First-principles data

Calculations on InGeF7 (P21) (at 600 K) with DFT (r2SCAN) yield a cubic-to-harmonic force ratio in percent at classical thermal displacements of 23, a four-phonon percentage of the total scattering rate of heat-carrying phonons of 20 and a percentage contribution of tunneling to thermal conductivity of 48.
Calculations on a substitutional lithium impurity at the calcium site in Ca₂Al₂O₅ (Fmmm) with r²SCAN with HSE06 band edges (remark: further charges may be stable) yield an emission FWHM at 300 K for electron capture in charge state 0 of 0.69 eV.
Calculations on Ga₄P₂AsSb (I-4) with DFT (r2SCAN) yield a volumetric mass density of 4.900 g/cm3, a mean nearest-neighbor separation of 2.413 angstrom, a lattice parameter a of 5.678 angstrom, a lattice parameter c of 11.30 angstrom and an average distance from the Ga site to its 4 nearest neighbors of 2.458 angstrom.
With DFT (r2SCAN), we obtain for Sr2MgAg4Sn3 (P-4m2) a ΔEf of -0.4 eV atom⁻¹.
Calculations on Sn₅S₂SeTe₂ (R-3m) (pressurized to 2 GPa) with TM yield a computed Eg of 0.0 eV.
With optB86b-vdW, we obtain for rock-salt ScS (Fm-3m) (remark: without LO-TO splitting) an ω_max(Γ) of 320 cm-1.
Calculations on Sr on Zn's site in SrZnO2 (Pnma) (in the growth that favours it most) with r²SCAN with HSE06 band edges (remark: further charges may be stable) yield a formation energy at the VBM for charge state 0 of 1.58 eV.
Calculations on MgHf₂Zr₃ (P4/mmm) with DFT (r2SCAN) yield a hyperbolic bandwidth of 0.00 eV and an average imaginary part of the interband relative permittivity (800–2500 nm) of 45.
With r²SCAN+rVV10, we obtain for C2H3F2NO (P21/c) a stiffness matrix element C46 of -2.9 GPa.
Calculations on Co₃Ir (P2/m) with DFT (r2SCAN) yield a volumetric mass density of 13.00 g/cm3, a cohesive energy Ec of 5.28 eV atom⁻¹ and a D(EF) of 0.91 per eV per atom.
Calculations on NbNiRuZn (F-43m) with DFT (r2SCAN) yield a density of states at the Fermi energy of 0.63 per eV per atom.
Calculations on hole-type charge carriers in Mg₄ZnO₅ (C2/m) with HSE06 with spin–orbit coupling yield a S (600 K, doping 1e+18 cm⁻³) of 791 uV/K, a S (600 K, doping 1e+19 cm⁻³) of 593 uV/K, a S (600 K, doping 1e+20 cm⁻³) of 396 uV/K and a S (600 K, doping 1e+21 cm⁻³) of 208 uV/K.
Calculations on double perovskite Sr₂TmSbO₆ with DFT (r2SCAN) yield a density of states effective mass for electrons of 0.42 m0, an effective DOS Nc (T = 300 K) of 6.8e+18 per cm³ and a gap to the next-higher conduction band of 0.31 eV.
Calculations on zincblende BePo (F-43m) with r²SCAN+rVV10 yield a volume of 25 Å^3/atom.
With DFT-PBEsol, we obtain for Ba₂GaTaO₆ (Fm-3m) a softest optical mode frequency at q = 0 (negative if unstable) of 126.1 cm-1.
Calculations on CsAgPb₂Cl₆ (P1) with r²SCAN+rVV10 yield an E_hull of 77 meV per atom, a cohesive energy Ec of 3.23 eV atom⁻¹, a volumetric mass density of 4.66 g/cm3 and a ΔEf with SOC of -1.364 eV atom⁻¹.
With hybrid DFT (HSE06), we obtain for K2Bi2O5 (P1) a computed Eg of 3.1 eV.
With DFT (r2SCAN), we obtain for NiPtP (Pmn21) an imaginary part of the interband dielectric function at 0.5 eV of 70, an imaginary part of the interband dielectric function at 0.75 eV of 71, an imaginary part of the interband dielectric function at 1 eV of 43, an imaginary part of the interband dielectric function at 1.25 eV of 26, an imaginary part of the interband dielectric function at 1.5 eV of 21 and an imaginary part of the interband dielectric function at 2 eV of 18.
Calculations on Mg₄ZnS₅ (I-4m2) with DFT-PBEsol (remark: without LO-TO splitting) yield an ω_max(Γ) of 415 cm-1.
With DFT (r2SCAN), we obtain for TiPd₃Zn₂ (P4/mmm) an imaginary part of the interband dielectric function at 0.5 eV of 48, an imaginary part of the interband dielectric function at 0.75 eV of 46, an imaginary part of the interband dielectric function at 1 eV of 44, an imaginary part of the interband dielectric function at 1.25 eV of 32, an imaginary part of the interband dielectric function at 1.5 eV of 26 and an imaginary part of the interband dielectric function at 2 eV of 16.
With r²SCAN+U, we obtain for V₂O₃F₃ (P1) a stiffness matrix element C11 of 85.7 GPa, a stiffness matrix element C12 of -33.5 GPa, a stiffness matrix element C13 of 27.4 GPa, a stiffness matrix element C22 of 85.6 GPa, a stiffness matrix element C23 of 26.4 GPa and a stiffness matrix element C33 of 144 GPa.
Calculations on the (211) surface of Nb2V4InSn (P4/mmm) with DFT (r2SCAN) yield an E_surf of 2.1 J/m2.
Calculations on ScHfIr6 (P4/mmm) with DFT (r2SCAN) yield a volume of 15 Å^3/atom.
With hybrid DFT (HSE06), we obtain for RbKAs₂O₆ (C2/c) a computed minimum vertical gap between the valence and conduction bands of 5.38 eV and a computed band-gap energy (incl. SOC) of 5.31 eV.